1. SiC (P6_3/mmc): WC unit-cell volume (4 atoms) 34.02 Å³
2. NpAu2Ge2 (I4/mmm): MACE-MPA-0 (machine-learned potential) (remark: not the ground state) unit-cell volume (10 atoms) 203.2 Å³, volume per atom 20.32 Å³